## LiAlO2 [P4/mmm]
MACE-MPA-0 (machine-learned potential) results
volume of the unit cell: 31.16 Å³
number of formula units Z: 1

## CsAgBrF [P63mc]
r2SCAN+rVV10 results
unit-cell volume: 235.1 Å³
number of atoms in the cell: 8

## GaAl4Sb5 [Imm2]
r2SCAN+rVV10 results
cell volume V: 581.0 Å³
number of atoms in the cell: 20

## rock-salt VN [Fm-3m]
revPBE results
unit-cell volume (Z = 4): 71.12 Å³

## Mn2Fe4Ni [R-3m]
MEAM (force field) results
unit cell volume (hexagonal axes, Z = 3): 248.6 Å³

## K2CN2 [P63mc]
r²SCAN results
conventional cell volume: 198.1 Å³
number of formula units Z: 2

## LaYTaNbO8 [C2]
GGA-PBEsol results
cell volume: 306.6 Å³
number of atoms in the cell: 24

## Hg6Si2O7 [C2/m]
r²SCAN results
unit cell volume (Z = 2): 511.8 Å³

## Te2Br [Cm]
r2SCAN+rVV10 results
unit-cell volume (Z = 4): 406.4 Å³

## BiSbTe3 [P2/m]
PBE+D3(BJ) results
unit cell volume: 324.2 Å³
number of formula units Z: 2
volume per atom: 32.42 Å³

## Ni3SnO5 [Cm]
r2SCAN+U+rVV10 results
cell volume: 192.2 Å³
number of atoms in the cell: 18

## Ca3HfZr2N6 [C2/m]
GGA-PBEsol results
volume of the conventional unit cell (24 atoms): 309.9 Å³
volume per atom: 12.91 Å³